[r²SCAN+rVV10] As3Se7 glass (remark: a learned potential made the glass): vibrational entropy at 300 K = 5.15 k_B per atom, zero-point energy per atom = 25.6 meV atom⁻¹
[r²SCAN+rVV10] amorphous Ta47Lu27Hf26 oxide (remark: a learned potential made the glass): vibrational entropy at 300 K = 2.54 k_B per atom, zero-point energy per atom = 67.8 meV atom⁻¹
[r²SCAN+rVV10] Si34.5O58.3N7.2 glass (remark: a learned potential made the glass; the cells have voids): vibrational entropy at 300 K = 1.60 k_B per atom, zero-point energy per atom = 106 meV atom⁻¹
[r²SCAN+rVV10] silicon-tellurium-selenium-sulfur glass (18 at.% Si, 15 at.% Te, 39 at.% Se and 28 at.% S) (remark: a learned potential made the glass): vibrational entropy at 300 K = 4.43 k_B per atom, zero-point energy per atom = 37.5 meV atom⁻¹